formula & symmetry & method & result \\
\hline
VCrPd & P4/nmm & r2SCAN with spin–orbit coupling & orbital contribution to the V magnetic moment with spins oriented along the c axis -0.006 Bohr magnetons; orbital contribution to the Pd magnetic moment with spins oriented along the c axis 0.017 Bohr magnetons; m_orb(V) for M ∥ a -0.006 Bohr magnetons; m_orb(Pd) for M ∥ a 0.014 Bohr magnetons \\
Hf2MoFe3 & R-3m & r2SCAN with spin–orbit coupling & m_orb(Fe) for M ∥ a 0.043 Bohr magnetons \\
orthorhombic FrRb₂PtO₄ & #71 & r2SCAN with spin–orbit coupling & orbital magnetic moment of platinum with spins along the b axis 0.159 Bohr magnetons \\
Co3S8 & R-3 & r2SCAN with spin–orbit coupling & m_orb(Co) for M ∥ a 0.011 Bohr magnetons \\
tetragonal Ti₈CoAu₃ & #123 & r2SCAN with spin–orbit coupling & m_orb(Co) for M ∥ a 0.037 Bohr magnetons \\
monoclinic Fe₅Co₂ & #12 & r2SCAN with spin–orbit coupling & local orbital moment on Co with [0.30 0 1] as the spin quantisation axis 0.071 Bohr magnetons; local orbital moment on Co with [−0.06 0 1] as the spin quantisation axis 0.067 Bohr magnetons \\
tetragonal Pt₂NiIn & #123 & r2SCAN with spin–orbit coupling & orbital contribution to the Ni magnetic moment with spins oriented along the c axis 0.017 Bohr magnetons; m_orb(Pt) for M ∥ a 0.031 Bohr magnetons \\
triclinic VS₂Br₂ & #2 & r2SCAN with spin–orbit coupling & local orbital moment on V with [0.95 1 0.02] as the spin quantisation axis -0.002 Bohr magnetons; local orbital moment on V with [1 −0.73 0.17] as the spin quantisation axis -0.003 Bohr magnetons \\
monoclinic TlYCrCl₆ & #5 & r2SCAN with spin–orbit coupling & local orbital moment on Cr with [1 0 −0.72] as the spin quantisation axis -0.031 Bohr magnetons \\
monoclinic Co(SO₄)₂ & #12 & r2SCAN with spin–orbit coupling & local orbital moment on Co with [1 0 −0.47] as the spin quantisation axis 0.039 Bohr magnetons; orbital magnetic moment of cobalt with spins along the b axis 0.016 Bohr magnetons \\
orthorhombic TaV₆Ru₅ & #71 & r2SCAN with spin–orbit coupling & orbital magnetic moment of tantalum with spins along the b axis -0.010 Bohr magnetons; orbital contribution to the Ta magnetic moment with spins oriented along the c axis -0.009 Bohr magnetons \\
trigonal NiTi₃S₆ & #163 & r2SCAN with spin–orbit coupling & orbital contribution to the Ni magnetic moment with spins oriented along the c axis 0.062 Bohr magnetons; m_orb(Ni) for M ∥ [1 1̄ 0] 0.057 Bohr magnetons \\
cubic CuMn₄InSe₈ & #216 & r2SCAN with spin–orbit coupling & m_orb(Cu) for M ∥ a 0.011 Bohr magnetons; m_orb(Mn) for M ∥ a 0.015 Bohr magnetons \\
orthorhombic Mn₄NiPt₅ & #47 & r2SCAN with spin–orbit coupling & orbital magnetic moment of nickel with spins along the b axis 0.035 Bohr magnetons \\
hexagonal Mo₂Mn₃Ni & #194 & r2SCAN with spin–orbit coupling & orbital contribution to the Mo magnetic moment with spins oriented along the c axis -0.001 Bohr magnetons \\
monoclinic Hf₄Fe₂In₅ & #10 & r2SCAN with spin–orbit coupling & local orbital moment on Fe with [1 0 −0.40] as the spin quantisation axis 0.054 Bohr magnetons \\